formula; space group; functional; result
BaAgBiSe₃; Cmcm, orthorhombic; r2SCAN+rVV10; bulk modulus K 48 GPa
Fe3Co; P4/mmm; DFT (PBEsol); "electrical resistivity along the a axis at room temperature 5.7 μΩ cm; c-axis resistivity at room temperature 4.8 μΩ cm"
Rb₃Mn₂Br₅Cl₂; I4/mmm, tetragonal; r2SCAN+U+rVV10 shifted to the HSE06 gap; "threshold energy for direct absorption of 1 per micrometer 4.91 eV; calculated onset energy in excess of the band gap Eg 0.29 eV; threshold energy for direct absorption of 10 per micrometer 5.14 eV; α_direct at λ = 589 nm 0.00 per μm; theoretical maximum power conversion efficiency of a 0.5 μm thick solar cell from direct absorption 0.0 %"
C13H15ClO; P-1; r2SCAN+rVV10; CBM effective mass 5.70 mₑ